First-principles data

P2_1/m HfS3(001)/P6_3mc ZnO(11-20) interface by r2SCAN+rVV10 with HSE06 band edges → hole barrier from HfS3 into ZnO -0.35 eV, electron barrier from ZnO into HfS3 -0.94 eV
Pnma BaBr2(101)/P2_1/c HfO2(10-1) interface by r2SCAN+rVV10 with HSE06 band edges → hole barrier from BaBr2 into HfO2 0.47 eV, electron barrier from HfO2 into BaBr2 0.00 eV
F-43m ZnS(110)/Fm-3m PbS(110) interface by r2SCAN+rVV10 with HSE06 band edges → hole barrier from ZnS into PbS -1.10 eV, electron barrier from PbS into ZnS 1.86 eV
I-42m Zr3GeO8(101)/P2_1/c Ag2SiS3(001) interface by r2SCAN+rVV10 with HSE06 band edges → hole barrier from Zr3GeO8 into Ag2SiS3 -1.37 eV, electron barrier from Ag2SiS3 into Zr3GeO8 1.84 eV
I-42d MgGeP2(001)/I-42d ZnSnAs2(100) interface by r2SCAN+rVV10 with HSE06 band edges (remark: not checked against measurements) → hole barrier from MgGeP2 into ZnSnAs2 -0.82 eV, electron barrier from ZnSnAs2 into MgGeP2 0.62 eV
I-42d CuInS2(110)/P-4m2 Ga2AsP(100) [zincblende (110)] interface by r2SCAN+rVV10 with dielectric-dependent hybrid r2SCAN band edges (remark: not checked against measurements) → hole barrier from CuInS2 into Ga2AsP -0.20 eV, electron barrier from Ga2AsP into CuInS2 -0.89 eV
R-3c Al2O3(01-12)/Pnma P2O5(100) interface by r2SCAN+rVV10 with HSE06 band edges → hole barrier from Al2O3 into P2O5 3.68 eV, electron barrier from P2O5 into Al2O3 4.27 eV
F-43m GaSb(100) on Fdd2 Sr3As4(110) by r2SCAN+rVV10 with HSE06 band edges → hole barrier from GaSb into Sr3As4 0.780 eV, electron barrier from Sr3As4 into GaSb 0.264 eV
R-3m Sr3P2O8(01-12)/F-43m TaRuSb(110) interface by r2SCAN+rVV10 with HSE06 band edges → hole barrier from Sr3P2O8 into TaRuSb -4.08 eV, electron barrier from TaRuSb into Sr3P2O8 2.21 eV
P-4m2 Ga2AsP(100) [zincblende (110)] on P-4m2 AlInP2(100) [zincblende (110)] by r2SCAN+rVV10 with HSE06 band edges → hole barrier from Ga2AsP into AlInP2 0.499 eV, electron barrier from AlInP2 into Ga2AsP 0.0723 eV
P-4m2 CdZnTe2(001) [zincblende (100)]/Fm-3m MgO(100) interface by r2SCAN+rVV10 with HSE06 band edges → hole barrier from CdZnTe2 into MgO 2.25 eV, electron barrier from MgO into CdZnTe2 -2.91 eV
Fm-3m LiCl(100)/P6_3/mmc MoTe2(0001) interface by r2SCAN+rVV10 with HSE06 band edges → hole barrier from LiCl into MoTe2 -2.64 eV, electron barrier from MoTe2 into LiCl 4.04 eV
Imma Zn2SnO4(001) [spinel (100)] on I4/mmm BaO2(001) by r2SCAN+rVV10 with HSE06 band edges → hole barrier from Zn2SnO4 into BaO2 -0.45 eV, electron barrier from BaO2 into Zn2SnO4 -1.49 eV
Pnma GdGaO3(001)/Pm-3m SrTiO3(110) interface by r2SCAN+rVV10 with HSE06 band edges (remark: 4f levels left out) → hole barrier from GdGaO3 into SrTiO3 -0.108 eV, electron barrier from SrTiO3 into GdGaO3 2.38 eV
P-3m1 CaMg2N2(0001)/P6_3/mmc MoTe2(0001) interface by r2SCAN+rVV10 with HSE06 band edges → hole barrier from CaMg2N2 into MoTe2 0.542 eV, electron barrier from MoTe2 into CaMg2N2 2.64 eV
R-3m Ba2NF(10-14)/Ibam SiS2(010) interface by r2SCAN+rVV10 with HSE06 band edges → hole barrier from Ba2NF into SiS2 2.90 eV, electron barrier from SiS2 into Ba2NF 0.86 eV